Bi₁₀O₁₂(SeO₄)₃ (No. 5), missing Bi atom, site 4c at 0.24 0.5 0.82 by r2SCAN with HSE06 band edges => no. of unpaired e⁻ (charge +1) 2, no. of unpaired e⁻ (charge -3) 0.00
orthorhombic zinc germanium nitride (No. 33), Al atom occupying a Ge lattice site by r2SCAN with HSE06 band edges (remark: further charges may be stable) => no. of unpaired e⁻ (charge 0) 1, no. of unpaired e⁻ (charge -1) 0.00
Cs₂RbInP₂ (No. 72), In on the Rb site by r2SCAN+rVV10 with HSE06 band edges => no. of unpaired e⁻ (charge +2) 0.00, no. of unpaired e⁻ (charge +1) 1, no. of unpaired e⁻ (charge 0) 0.00
spinel Y₂ZnSe₄, Se on the Zn site by r2SCAN+rVV10 with HSE06 band edges (remark: further charges may be stable) => no. of unpaired e⁻ (charge +2) 0.00, no. of unpaired e⁻ (charge +1) 1, no. of unpaired e⁻ (charge 0) 0.00
C₁₀H₈Dy₂N₄O₁₄S (No. 15), missing N atom, site 8f at 0.11 0.29 0.11 by r2SCAN+rVV10 with HSE06 band edges => no. of unpaired e⁻ (charge +1) 0.00, no. of unpaired e⁻ (charge 0) 1, no. of unpaired e⁻ (charge -1) 0.00
GaSe₂ (No. 1), Sb atom occupying a Se lattice site, site 1a at 0.4 0.49 0.43 by r2SCAN+rVV10 with HSE06 band edges => no. of unpaired e⁻ (charge +1) 0.00, no. of unpaired e⁻ (charge 0) 1, no. of unpaired e⁻ (charge -1) 0.00
La2MgTiO6 (P21/c), Nb on Ti's site by r2SCAN with HSE06 band edges (remark: further charges may be stable) => no. of unpaired e⁻ (charge +1) 0.00, no. of unpaired e⁻ (charge 0) 1
α-Bi₂O₂(SeO₃) (No. 39), Mg atom occupying a Bi lattice site, site 4c at 0.38 0.25 0.47 by r2SCAN+rVV10 with HSE06 band edges (remark: further charges may be stable) => no. of unpaired e⁻ (charge 0) 1, no. of unpaired e⁻ (charge -1) 0.00
Cs₂UO₂(P₂O₇) (No. 59), H interstitial by r2SCAN with HSE06 band edges => no. of unpaired e⁻ (charge +1) 0.00, no. of unpaired e⁻ (charge 0) 1
ferroelectric SBT, missing Sr atom by r2SCAN with HSE06 band edges (remark: further charges may be stable) => no. of unpaired e⁻ (charge -1) 1, no. of unpaired e⁻ (charge -2) 0.00
laurionite-type barium hydroxide iodide, La atom occupying a Ba lattice site by r2SCAN+rVV10 with HSE06 band edges (remark: further charges may be stable) => no. of unpaired e⁻ (charge +1) 0.00, no. of unpaired e⁻ (charge 0) 1
Ag2Mo2O7 (P-1), interstitial O by r2SCAN with HSE06 band edges => no. of unpaired e⁻ (charge +1) 1, no. of unpaired e⁻ (charge 0) 0.00, no. of unpaired e⁻ (charge -2) 0.00